Simulation summary

formula	symmetry	functional	surface formation energy [J/m²]
orthorhombic Zr-Ti-Ir compound ZrTiIr (100) surface	Pnma, No. 62	DFT-r2SCAN	2.1